Computed values

According to DFT-r2SCAN, Sc5SiS4 in I4/m has an elastic constant (C16) of 21.3 GPa.
At the r2SCAN+rVV10 level, C13H10NO2P in C2 shows an elastic constant (C46) of 2.6 GPa.
According to DFT-r2SCAN, cesium zinc hydride (Cs3ZnH5) in I4/mcm has an elastic constant (C11) of 21.1 GPa, an elastic constant (C12) of 8.6 GPa, an elastic constant (C13) of 8.5 GPa, an elastic constant (C33) of 29.8 GPa, an elastic constant (C44) of 9.5 GPa and an elastic constant (C66) of 10.3 GPa.
At the DFT-r2SCAN level, A15 Zr3Sn in Pm-3n shows an elastic constant (C11) of 198 GPa, an elastic constant (C12) of 60.2 GPa and an elastic constant (C44) of 37.9 GPa.